## ordered Rb0.5Na0.5HoO2 (space group P-6m2, no. 187)
r²SCAN results
volume of the unit cell (8 atoms): 122.0 Å³

## Na2Ag2Sn (space group R-3m, no. 166)
GGA-PBEsol results
volume of the unit cell (hexagonal axes): 315.0 Å³
number of formula units Z: 3

## GaBr2I (space group P63/mmc, no. 194)
LDA results
remark: doubtful: it relaxed to a cell whose proportions differ from the given one's by over 8%
volume of the unit cell: 278.7 Å³
number of atoms in the cell: 8
volume per atom: 34.84 Å³

## InPS4 (space group I-4, no. 82)
r2SCAN+rVV10 results
volume of the unit cell (12 atoms): 289.1 Å³

## C40 TaSi2 (space group P6422)
r²SCAN results
volume of the unit cell: 129.8 Å³
number of formula units Z: 3

## Cs2NaAuO (space group P4/mmm, no. 123)
SevenNet-l3i5+D3(BJ) (machine-learned potential) results
volume of the unit cell (Z = 1): 157.6 Å³
volume per atom: 31.53 Å³

## TaIrTiAl (space group F-43m, no. 216)
MACE-MPA-0 (machine-learned potential) results
remark: not the ground state
volume of the unit cell: 248.4 Å³
number of formula units Z: 4

## Co2B (space group Fddd, no. 70)
r²SCAN results
volume of the unit cell (Z = 16): 412.8 Å³

## CuSbSe (space group Pmn21, no. 31)
r²SCAN results
volume of the unit cell: 128.3 Å³
number of formula units Z: 2

## Y4P2Te3 (space group P-6m2, no. 187)
GGA-PBE results
volume of the unit cell (9 atoms): 275.4 Å³

## TiNi2Al5 (space group Cm, no. 8)
HSE results
volume of the unit cell (Z = 2): 224.1 Å³

## Ba4As5P7 (space group P1, no. 1)
r²SCAN results
volume of the unit cell: 432.5 Å³
number of formula units Z: 1

## Ba3Bi2TeO9 (space group P-3c1, no. 165)
r2SCANh results
volume of the unit cell: 491.4 Å³
number of atoms in the cell: 30

## LuAu2 (space group I4/mmm, no. 139)
r²SCAN results
volume of the unit cell: 119.3 Å³
number of formula units Z: 2
volume per atom: 19.88 Å³

## Hf4SnB4S (space group P-6m2)
r²SCAN results
volume of the unit cell (Z = 1): 136.1 Å³

## Lu4MnS7 (space group C2/m, no. 12)
r²SCAN results
volume of the unit cell (Z = 2): 507.1 Å³

## Zr2VTa (space group R-3m, no. 166)
r²SCAN results
remark: not the ground state
volume of the unit cell (hexagonal axes, Z = 3): 236.7 Å³

## tetragonal ZrAl3
GGA-PBE results
volume of the unit cell (16 atoms): 279.4 Å³

## CdZr(BO3)2 (space group R-3c, no. 167)
r²SCAN results
volume of the unit cell (hexagonal axes): 666.0 Å³
number of atoms in the cell: 60
volume per atom: 11.10 Å³

## double perovskite Cs2AgInBr6 (space group Fm-3m)
PBE+D3 results
volume of the unit cell: 1379 Å³
number of atoms in the cell: 40
volume per atom: 34.47 Å³

## quadruple perovskite BiMn7O12 (space group Cm, no. 8)
r2SCAN+U results
volume of the unit cell: 420.0 Å³
number of atoms in the cell: 40

## Sn2Pb3Si3 (space group Amm2, no. 38)
r²SCAN results
volume of the unit cell (Z = 2): 499.6 Å³
volume per atom: 31.23 Å³

## ThPo (space group P-6m2, no. 187)
GGA-PBEsol results
volume of the unit cell (Z = 1): 64.32 Å³

## wurtzite CdTe (space group P63mc, no. 186)
Stillinger-Weber (force field) results
volume of the unit cell: 137.7 Å³
number of atoms in the cell: 4